First-principles data

At the revTPSS level, CsGaSe$_2$ (space group Immm, #71) (pressure: 8 GPa) shows an onset of strong absorption (10 per μm) of 3.009 eV, a reflectance at 589 nm of 22.37 %, a refractive index at 589 nm of 2.795, an extinction coefficient at 589 nm of 0.000, a refractive index at 193 nm of 2.219 and an extinction coefficient at 193 nm of 2.203.
At the r2SCAN level, α-AgF$_2$ shows an elastic constant (C11) of 77.3 GPa, an elastic constant (C12) of 53.7 GPa, an elastic constant (C13) of 45.2 GPa, an elastic constant (C22) of 113 GPa, an elastic constant (C23) of 39.3 GPa and an elastic constant (C33) of 62.9 GPa.
At the PBEsol level, GaAl$_2$N$_3$ (space group P3m1, #156) (remark: without LO-TO splitting) shows a highest zone-center phonon frequency of 773 cm-1.
According to r2SCAN, RaZnO$_2$ (space group P3$_1$21, #152) has a field gradient Vzz (O) of 7.72 ×10²¹ V/m², a field gradient's asymmetry (O) of 0.12, a quadrupole coupling size (O) of 4.78 MHz and a highest NQR line (O) of 1.43 MHz.
According to r2SCAN+rVV10, SrAgSBr (space group R$\bar{3}$m, #166) has an electron mass (in the ab plane) of 0.37 m_e and an electron mass (along c) of 0.66 m_e.
According to MACE-MPA-0 (machine-learned potential), rhombohedral BiAlO$_3$ (space group R3c, #161) has a volume of 11.6 Å³/atom.
According to r2SCAN+rVV10, N2TeS2 (space group C2/m) has a hole density of states mass of 6.9 m_e, an effective density of valence states at 300 K of 4.6e+20 per cm³ and a distance to the next valence band of 1.23 eV.
At the r2SCAN + SOC level, holes in ScIr$_3$B$_4$ (space group P6$_3$/m, #176) (remark: The undoped crystal's own electrons and holes change the coefficient by 10 μV/K or more up to 10²¹ per cm³ at 300 K, up to 10²¹ at 600 K and up to 10²¹ at 900 K, and the second set's often at heavier doping and lower temperature too. Those values hang on the overlap, and on giving electrons and holes the same relaxation time. r2SCAN can close a real gap. HSE06 gives these bands no gap) shows a Seebeck coefficient at 300 K (doping 1e+18 per cm³) of 27 μV/K, a Seebeck coefficient at 300 K (doping 1e+19 per cm³) of 27 μV/K, a Seebeck coefficient at 300 K (doping 1e+20 per cm³) of 25 μV/K and a Seebeck coefficient at 300 K (doping 1e+21 per cm³) of 14 μV/K.